We ran r2SCAN+rVV10 on C28H14Cl2N4 [P-1] and found that its unit cell volume (48 atoms) is 504.5 Å³.
We ran r²SCAN on ScRu2In [Cm] and found that its conventional cell volume (Z = 2) is 132.9 Å³.
When kotulskite (PdTe) [P63/mmc] is calculated with r2SCAN-L, the unit cell volume (4 atoms) is 88.45 Å³.
When trigonal Al3Ca3O14SbSi2 [P321, No. 150] is calculated with r²SCAN, the volume of the unit cell is 273.9 Å³, the number of atoms in the cell is 23 and the volume per atom is 11.91 Å³.
We ran SCAN on cubic AlLaO6PbTi [F-43m, No. 216] and found that its cell volume is 456.9 Å³ and its number of formula units Z is 4.
We ran PET-OMat-S (machine-learned potential) on monoclinic GeN4Si2 [P21/m, No. 11] and found that its unit cell volume is 158.0 Å³ and its number of atoms in the cell is 14.
When tetragonal cesium hexaiodoplatinate(IV) [I4/mmm, No. 139] is calculated with r2SCAN+rVV10, the unit cell volume (Z = 2) is 718.4 Å³.
When hexagonal LiPSr [P63/mmc, No. 194] is calculated with LDA, the unit-cell volume is 125.6 Å³ and the number of atoms in the cell is 6.
When TaW2MoN4 [Amm2] is calculated with r²SCAN, the cell volume is 165.0 Å³ and the number of atoms in the cell is 16.
We ran r²SCAN on SrBiNbO5 [Pnma] and found that its conventional cell volume (Z = 4) is 455.4 Å³.
When cubic O7Sn2Ta2 [Fd-3m, No. 227] is calculated with vdW-DF2, the volume of the conventional unit cell (Z = 8) is 1293 Å³ and the volume per atom is 14.69 Å³.
We ran GGA-PBEsol on trigonal Cu3Ga2O6Sc [P-3m1, No. 164] and found that its unit cell volume (12 atoms) is 137.4 Å³.